First-principles data

Crystal; Space group; Case; Theory; Remark; Result
Cs2BO3; P63/mmc; -; r2SCAN; -; volume 22.7 Å^3/atom
ordered ZnGa0.5Al0.5; C2/m, no. 12; +2.4% biaxial strain in the (001) plane, other dimensions held; PBEsol; doubtful: the k-mesh, or the interpolation on it, may be too coarse; "N(E) within ~0.2 eV of E_F 0.319 states/eV per atom; ⟨v_F⟩ 13.17 10⁵ m/s"
La3BC3; Cmcm, no. 63; -; r2SCAN; -; "avg. Bader charge (La) 1.65 e; avg. Bader charge (B) 1.59 e; avg. Bader charge (C) -2.18 e"
Li3LuBr6; R3, no. 146; -; HSE06+BSE; doubtful; "binding energy of the first direct exciton 1.433 eV; energy of the first bright exciton 4.585 eV; index of refraction n at a wavelength of 589 nm accounting for electron-hole attraction 2.012"
manganese(IV) selenite; P2_1/c, no. 14; -; HSE06; without scattering by spins; "κ_L along a at 300 K (HSE06, BTE) 15.90 W/(m·K); lattice thermal conductivity κ_b at 300 K from HSE06 BTE calculations 6.55 W/(m·K); c-axis lattice thermal conductivity at 300 K from the Boltzmann transport equation with HSE06 11.78 W/(m·K); HSE06-BTE average κ_lat at 300 K with no isotope scattering 11.11 W/(m·K); HSE06 BTE lattice thermal conductivity κ_L in the best-conducting direction at 300 K 15.93 W/(m·K)"
HfZr4O; C2/c, no. 15; -; r2SCAN; -; magnetic moment 0.00 μB per atom
Ti3Mn; P4/mmm, no. 123; -; r2SCAN; -; magnetic moment 0.00 μB per atom
Cs2UF6; P-3m1, no. 164; -; r2SCAN+U; -; magnetic moment 0.22 μB per atom
Co2MnAl(110)/Cu3TaS4(110) interface; -; -; r2SCAN+rVV10; this method failed a lab check: work of separation; work of separation 1.65 J m-2
garnet-type Ca3Zn3Te2O12; -; Sb replacing Te, in the growth that favours it most; r2SCAN with HSE06 band edges; further charges may be stable; "formation energy E_f of the defect with charge +1 for a Fermi level at the top of the valence band 1.67 eV; formation energy E_f of the defect with charge 0 for a Fermi level at the top of the valence band 1.43 eV; formation energy E_f of the defect with charge -1 for a Fermi level at the top of the valence band 2.62 eV"
CuAl7; C2/m, no. 12; -; PBEsol; -; volume 15.4 Å^3/atom
Ga7AlN5As3; P3m1, no. 156; -4.5% biaxial strain in the (0001) plane; PBEsol; without LO-TO splitting; highest-frequency Γ mode without LO–TO splitting 624 cm-1
Cs2Pb2Ti2O7; P-3m1; -; HSE06; -; calculated bandgap energy 4.42 eV
Cs2HgClBr3; Immm, no. 71; +1% biaxial strain in the (100) plane, other dimensions held; PBEsol; -; "frequency of the lowest Γ-point optical mode (negative values denote imaginary frequencies) 27.13 cm-1; orientationally averaged electronic relative permittivity ε_r,∞ 3.739; isotropically averaged refractive index n(λ → ∞) 1.934"
Li2CaAl2Ge2; R-3m, no. 166; -; r2SCAN; -; "width of the hyperbolic frequency range 0.00 eV; average interband ε₂ between 800 and 2500 nm 6.5"
C14H14N2O3; P-1, no. 2; -; r2SCAN+rVV10; -; "electron occupation of the 2p subshell per nitrogen atom 3.5; mean energy of the filled nitrogen 2p states measured from the valence band edge -5.47 eV"
K4PbNp3O12; Im-3m, no. 229; -; r2SCAN+U; -; "mean atoms-in-molecules (AIM) basin volume for K 19.0 Å^3; mean atoms-in-molecules (AIM) basin volume for Pb 19.8 Å^3; mean atoms-in-molecules (AIM) basin volume for Np 14.1 Å^3; mean atoms-in-molecules (AIM) basin volume for O 15.5 Å^3"
Mn2Co3Al; Cmmm, no. 65; -; PBEsol+DMFT; -; "largest screened d-shell local moment in the paramagnetic phase 3.228 μ_B; maximum short-time (τ = 0) d-shell moment 3.457 μ_B"
Cd2OS; Cm, no. 8; -; GW (G0W0 from r2SCAN); -; "calculated lowest direct bandgap 1.30 eV; quasiparticle residue at the top of the valence band 0.73; CBM quasiparticle weight Z 0.79; bandgap calculated with spin–orbit coupling (SOC) 1.30 eV; calculated minimum vertical band gap in the presence of SOC 1.30 eV"
beta-Y2Si2O7; C2/m; Ba substituting for Y, 1 in 6; r2SCAN; -; "lattice parameter along the a axis 6.975 angstrom; b lattice parameter 9.206 angstrom; c 4.721 angstrom; mean dopant-site bond length (CN = 6) 2.685 angstrom; relative change in volume per atom 3.741 %"
KZnPuBr6; P-31c, no. 163; -; r2SCAN+U; -; saturation magnetic polarisation J_s 0.18 T
Mn2AlB2 MAB phase; Cmmm; +2% biaxial strain in the (001) plane; MACE-MPA-0 (machine-learned potential); without LO-TO splitting; highest-frequency Γ mode without LO–TO splitting 755 cm-1
K7NbAs4; Pmn2_1, no. 31; -; r2SCAN+rVV10; -; "E_hull 0.0 meV per atom; cohesion energy 2.76 eV atom⁻¹; crystallographic density D_x 2.91 g/cm³"
B1 yttrium monoantimonide; -; -; HSE06+D3; -; "rigidity modulus μ of the isotropic aggregate 44.1 GPa; isotropic Young's modulus 109 GPa; isotropic Poisson's ratio 0.241; c11 183 GPa; c12 14.3 GPa; c13 14.3 GPa"